With r²SCAN+rVV10, we obtain for a-La₃₄.₄Ti₄.₇O₆₀.₉ (remark: a learned potential made the glass) a k_min(300 K) in the Cahill-Pohl model of 0.72 W/(m K), a Cahill-Pohl lower limit to the thermal conductivity at high T of 0.78 W/(m K), a speed of sound (longitudinal) of 4.54 km s⁻¹ and a transverse elastic wave velocity of 2.24 km s⁻¹.
With r²SCAN+rVV10, we obtain for a-Si₁₉.₃Al₈.₉B₅Ti₂.₅O₆₄.₃ (remark: a learned potential made the glass) a k_min(300 K) in the Cahill-Pohl model of 1.1 W/(m K), a Cahill-Pohl lower limit to the thermal conductivity at high T of 1.2 W/(m K), a speed of sound (longitudinal) of 5.90 km s⁻¹ and a transverse elastic wave velocity of 3.43 km s⁻¹.
Calculations on amorphous Ge37Sb19Se44 with r²SCAN+rVV10 (remark: a learned potential made the glass; its conductivities tend to be high) yield a k_min(300 K) in the Cahill-Pohl model of 0.34 W/(m K), a Cahill-Pohl lower limit to the thermal conductivity at high T of 0.35 W/(m K), a speed of sound (longitudinal) of 2.74 km s⁻¹ and a transverse elastic wave velocity of 1.52 km s⁻¹.
With r²SCAN+rVV10, we obtain for amorphous Si86Y14 oxynitride with 72% N (remark: a learned potential made the glass) a k_min(300 K) in the Cahill-Pohl model of 1.4 W/(m K), a Cahill-Pohl lower limit to the thermal conductivity at high T of 1.9 W/(m K), a speed of sound (longitudinal) of 8.34 km s⁻¹ and a transverse elastic wave velocity of 4.73 km s⁻¹.
Calculations on amorphous indium-germanium-selenium (19 at.% In, 47 at.% Ge and 34 at.% Se) with r²SCAN+rVV10 (remark: a learned potential made the glass; its conductivities tend to be high) yield a k_min(300 K) in the Cahill-Pohl model of 0.44 W/(m K), a Cahill-Pohl lower limit to the thermal conductivity at high T of 0.46 W/(m K), a speed of sound (longitudinal) of 3.41 km s⁻¹ and a transverse elastic wave velocity of 1.86 km s⁻¹.
With r²SCAN+rVV10, we obtain for a-Si₂₇Sr₉.₅O₆₃.₅ (remark: a learned potential made the glass) a k_min(300 K) in the Cahill-Pohl model of 0.88 W/(m K), a Cahill-Pohl lower limit to the thermal conductivity at high T of 0.97 W/(m K), a speed of sound (longitudinal) of 4.83 km s⁻¹ and a transverse elastic wave velocity of 2.79 km s⁻¹.
Calculations on a-Ta₁₆.₉Bi₁₁.₃Ge₄.₂O₆₇.₆ with r²SCAN+rVV10 (remark: a learned potential made the glass) yield a k_min(300 K) in the Cahill-Pohl model of 0.64 W/(m K), a Cahill-Pohl lower limit to the thermal conductivity at high T of 0.68 W/(m K), a speed of sound (longitudinal) of 3.53 km s⁻¹ and a transverse elastic wave velocity of 1.90 km s⁻¹.
Calculations on amorphous Hf88Si12 oxide with r²SCAN+rVV10 (remark: a learned potential made the glass) yield a k_min(300 K) in the Cahill-Pohl model of 0.92 W/(m K), a Cahill-Pohl lower limit to the thermal conductivity at high T of 1.0 W/(m K), a speed of sound (longitudinal) of 4.80 km s⁻¹ and a transverse elastic wave velocity of 2.49 km s⁻¹.
With r²SCAN+rVV10, we obtain for amorphous Zr67Al33 oxynitride with 49% N (remark: a learned potential made the glass) a k_min(300 K) in the Cahill-Pohl model of 1.2 W/(m K), a Cahill-Pohl lower limit to the thermal conductivity at high T of 1.4 W/(m K), a speed of sound (longitudinal) of 6.57 km s⁻¹ and a transverse elastic wave velocity of 3.51 km s⁻¹.
With r²SCAN+rVV10, we obtain for amorphous C93H7 at 2.408 g/cm³ (remark: a learned potential made the glass) a k_min(300 K) in the Cahill-Pohl model of 1.9 W/(m K), a Cahill-Pohl lower limit to the thermal conductivity at high T of 3.9 W/(m K), a speed of sound (longitudinal) of 12.6 km s⁻¹ and a transverse elastic wave velocity of 7.24 km s⁻¹.
Calculations on amorphous Zr58Al42 oxide with r²SCAN+rVV10 (remark: a learned potential made the glass) yield a k_min(300 K) in the Cahill-Pohl model of 1.2 W/(m K), a Cahill-Pohl lower limit to the thermal conductivity at high T of 1.4 W/(m K), a speed of sound (longitudinal) of 6.43 km s⁻¹ and a transverse elastic wave velocity of 3.47 km s⁻¹.
Calculations on amorphous Sn56Si30In14 oxide with r²SCAN+rVV10 (remark: a learned potential made the glass) yield a k_min(300 K) in the Cahill-Pohl model of 0.93 W/(m K), a Cahill-Pohl lower limit to the thermal conductivity at high T of 1.0 W/(m K), a speed of sound (longitudinal) of 4.98 km s⁻¹ and a transverse elastic wave velocity of 2.70 km s⁻¹.
Calculations on amorphous Si61B30Zr9 oxide with r²SCAN+rVV10 (remark: a learned potential made the glass) yield a k_min(300 K) in the Cahill-Pohl model of 0.89 W/(m K), a Cahill-Pohl lower limit to the thermal conductivity at high T of 0.99 W/(m K), a speed of sound (longitudinal) of 4.88 km s⁻¹ and a transverse elastic wave velocity of 2.83 km s⁻¹.
With r²SCAN+rVV10, we obtain for a-Si₂₂.₂Zr₉.₅Al₇.₉O₃₀.₂N₃₀.₂ (remark: a learned potential made the glass) a k_min(300 K) in the Cahill-Pohl model of 1.3 W/(m K), a Cahill-Pohl lower limit to the thermal conductivity at high T of 1.7 W/(m K), a speed of sound (longitudinal) of 7.54 km s⁻¹ and a transverse elastic wave velocity of 4.18 km s⁻¹.
With r²SCAN+rVV10, we obtain for amorphous Si53Mg47 oxynitride with 41% N (remark: a learned potential made the glass) a k_min(300 K) in the Cahill-Pohl model of 1.4 W/(m K), a Cahill-Pohl lower limit to the thermal conductivity at high T of 1.8 W/(m K), a speed of sound (longitudinal) of 7.97 km s⁻¹ and a transverse elastic wave velocity of 4.47 km s⁻¹.
With r²SCAN+rVV10, we obtain for a-SiTe₅S₄ (remark: a learned potential made the glass; its conductivities tend to be high) a k_min(300 K) in the Cahill-Pohl model of 0.26 W/(m K), a Cahill-Pohl lower limit to the thermal conductivity at high T of 0.27 W/(m K), a speed of sound (longitudinal) of 2.31 km s⁻¹ and a transverse elastic wave velocity of 1.25 km s⁻¹.
With r²SCAN+rVV10, we obtain for a-Hf₁₇.₆Zr₁₃.₂La₃O₆₆.₂ (remark: a learned potential made the glass) a k_min(300 K) in the Cahill-Pohl model of 0.93 W/(m K), a Cahill-Pohl lower limit to the thermal conductivity at high T of 1.0 W/(m K), a speed of sound (longitudinal) of 4.99 km s⁻¹ and a transverse elastic wave velocity of 2.60 km s⁻¹.